DFT results

At the r2SCAN+rVV10 shifted to the HSE06 gap level, monoclinic CSO3ClF3 in P21/c shows a refractive index at long wavelengths of 1.55, an electronic permittivity of 2.40, a refractive index at 589 nm of 1.56, a birefringence at long wavelengths of 0.098, a birefringence at 589 nm of 0.107 and a Abbe number of 63.
At the r²SCAN level, orthorhombic Ca2(PO4)Br in Pbcm shows an electron density of states mass of 0.50 m_e, an effective density of conduction states at 300 K of 8.8e+18 per cm³, a distance to the next conduction band of 0.60 eV, a hole mass of 1.2 m_e, a hole density of states mass of 8.0 m_e and an effective density of valence states at 300 K of 5.6e+20 per cm³.
At the r²SCAN level, orthorhombic Ni5Ir2Zn in Fmm2 shows a site moments (Ir) of 0.49 μB.
At the HISS level, a film with its surfaces parallel to the (010) planes of Hf5TaC6 (slab thickness ca. 15 Å, Miller indices {110} referred to the underlying cubic lattice) shows a calculated band gap of 0.0 eV.
At the PET-OMat-S (machine-learned potential) level, RuCo2Ag in P3m1 (at 6 GPa) (remark: without LO-TO splitting) shows a top optical phonon of 296 cm⁻¹.
At the r2SCAN+rVV10 with HSE06 band edges level, a W(110)/YF3(001) stack shows an electron barrier of 3.68 eV.
According to r2SCAN shifted to the HSE06 gap, tetragonal Fr4RhO5 in I4 has a calculated onset above band gap of 0.02 eV, an onset of direct absorption at 10 per μm of 2.18 eV, a direct absorption at 589 nm of 0.00 per μm and an efficiency of an ideal solar cell 0.5 μm thick by direct absorption of 19.4 %.
At the TASK level, CAuClSe in Cmcm (-1.5% biaxial strain in the (010) plane, other dimensions held) shows a mean electron mass of 0.97 electron masses.
At the r²SCAN level, tetragonal LiPuN2 in I41/amd shows a states at the Fermi level of 0.30 per eV per atom.
According to Meep, on r2SCAN, cubic Sc3Ir4In in Im-3m has a wire-grid extinction ratio at 365 nm of 24.2 dB and a wire-grid transmittance at 365 nm of 67 %.
At the r2SCAN+rVV10 level, trigonal Tl3Cu2PdBr8 in P-3m1 shows a sizes of spin moments (with spin-orbit coupling, Pd) of 0.39 μB and a net spin moment (with spin-orbit coupling) of 0.78 μB per formula unit.
According to r²SCAN, Zr2VPt9 in P4/mmm has a states at Fermi level with spin-orbit coupling of 0.37 per eV per atom and a cohesive energy with spin-orbit coupling of 6.05 eV/atom.
At the r2SCAN shifted to the HSE06 gap with spin–orbit coupling level, monoclinic PbN2Br2 in C2/m shows an onset of direct absorption at 1 per μm of 3.42 eV, a calculated onset above band gap of 0.33 eV, an onset of direct absorption at 10 per μm of 3.64 eV, a direct absorption at 589 nm of 0.00 per μm and an efficiency of an ideal solar cell 0.5 μm thick by direct absorption of 1.4 %.
At the r2SCAN+rVV10 level, an I41/amd Sn(101)/Pnma ZrPtGe(001) junction shows a work of separation of 2.26 J/m², a shortest distance across of 2.64 Å and a contact potential of -0.650 eV.
At the SevenNet-0 (machine-learned potential) level, tetragonal ScPt2Zn in I-4m2 shows a lowest optical phonon at the zone centre (negative if imaginary) of 84.28 cm⁻¹.
According to r2SCAN+U, trigonal RbCeMgBr6 in P-31c has a quadrupole coupling size (Mg) of 0.644 MHz, a highest NQR line (Mg) of 0.193 MHz, a field gradient Vzz (Br) of -9.47 ×10²¹ V/m², a field gradient's asymmetry (Br) of 0.55, a quadrupole coupling size (Br) of 70.7 MHz and a highest NQR line (Br) of 37.1 MHz.
At the MS2 level, monoclinic FrBrCl in C2/m (at a pressure of 2 GPa) shows a calculated band gap of 2.7 eV.
According to r2SCAN+rVV10, monoclinic Rb2CdP2S6 in P21/c has a mean Bader charge (Rb) of 0.85 e, a mean Bader charge (Cd) of 1.00 e, a mean Bader charge (P) of 1.35 e and a mean Bader charge (S) of -0.90 e.
According to r²SCAN, tetragonal Pd7InAs2Te2 in I4/mmm has a volume of 19 Å³ per atom.
According to r2SCAN+U, rhombohedral Mg2MnSnO6 in R3 (T/K = 600) has a lattice thermal conductivity of 6.3 W/(m K), an isotopically pure lattice thermal conductivity of 6.3 W/(m K), a lattice thermal conductivity in 100 nm grains of 4.4 W/(m K), a lattice thermal diffusivity of 1.7 mm²/s, an isochoric heat capacity of 3.69 MJ/(m³ K) and a heat capacity weighted anharmonic linewidth percent of frequency of 2.4.
According to r2SCAN+rVV10, triclinic Y6CoBr10 in P-1 has a gap slope with pressure of -7.9 meV/GPa, a calculated gap slope with log volume of 0.18 eV, a calculated least direct gap slope with log volume of 0.10 eV, a log moment slope with log volume of 0.54 and a hydrostatic bulk modulus of 22.8 GPa.
At the r²SCAN level, monoclinic WRuB in C2/m shows a colour CIELAB (L*) of 80, a colour CIELAB (a*) of -2, a colour CIELAB (b*) of 0.00 and a colour CIELAB (C*) of 2.
According to r2SCAN+rVV10 shifted to the HSE06 gap, cubic Ag3NbS4 in P-43m has an onset of direct absorption at 10 per μm of 3.10 eV, a direct absorption at 589 nm of 0.00 per μm and an efficiency of an ideal solar cell 0.5 μm thick by direct absorption of 4.9 %.
According to r²SCAN, TlTa(AsO4)2 in P-3m1 has a distance to the next valence band of 0.16 eV.